According to r2SCAN, La2Pd3GaAs4 (No. 115) has a mean Bader effective charge Q_B of La of 1.64 e, a mean Bader effective charge Q_B of Pd of -0.46 e, a mean Bader effective charge Q_B of Ga of 0.22 e and a mean Bader effective charge Q_B of As of -0.53 e. At the r2SCAN level, SrAg6In2 (No. 123) shows an Ag 4d orbital occupancy per atom of 9.9, an occupied Ag 4d band center relative to the Fermi level of -4.80 eV, an In 5s orbital occupancy per atom of 1.4, an occupied In 5s band center relative to the Fermi level of -5.88 eV, an In 5p orbital occupancy per atom of 2.8 and an occupied In 5p band center relative to the Fermi level of -2.27 eV. According to r2SCAN+SOC, RbHgF2 (No. 6) has a spin splitting ΔE_VB of 0.00 meV, a valence-band spin-splitting constant of 0.09 eV Å, a spin splitting of the conduction band of 0.00 meV and a k-linear conduction-band spin-splitting coefficient of 0.09 eV Å. At the r2SCAN+SOC level, electrons in Ag2AuAlF6 (C2/m) shows a S (600 K, doping 1e+18 cm⁻³) of -631 μV/K, a S (600 K, doping 1e+19 cm⁻³) of -434 μV/K, a S (600 K, doping 1e+20 cm⁻³) of -242 μV/K and a S (600 K, doping 1e+21 cm⁻³) of -88 μV/K. According to vdW-DF2, Fe6Ni3SiGe2 (Imm2) has a net magnetization of 1.25 μB per atom. At the PBEsol level, CoNi7Si2 (I4/mmm) (remark: not the ground state) shows a maximum local spin moment of 1.793 μ_B. According to HSE06, CuSe2O5 (No. 15) has a calculated energy band gap of 3.68 eV. According to r2SCAN+SOC, Fe4CoIr5 (No. 47) has an orbital moment of Co for c-axis magnetisation of 0.083 μ_B. According to r2SCAN, LaPt (Cmcm) has a ħω_p,a of 5.2 eV, a Drude plasma frequency along b of 4.6 eV and a plasma energy along the c axis of 6.1 eV. According to r2SCAN+rVV10, NaLiHfTe3 (No. 11) has a principal EFG component V_zz at the Na site of 0.48 ×10²¹ V/m², an EFG asymmetry parameter η at the Na site of 0.50, an absolute value of the nuclear quadrupole coupling constant of sodium of 1.21 MHz, a highest zero-field quadrupole resonance frequency of the Na nuclei of 0.629 MHz, a principal EFG component V_zz at the Li site of -0.034 ×10²¹ V/m² and an EFG asymmetry parameter η at the Li site of 0.39. According to PBEsol, Ca2AlTaO6 (No. 225) has a cell volume per atom of 11.3 Å3/atom. According to r2SCAN+rVV10, Rb2Sc2PaS6 (No. 12) has an absolute value of the nuclear quadrupole coupling constant of scandium of 2.90 MHz and a highest zero-field quadrupole resonance frequency of the Sc nuclei of 0.620 MHz.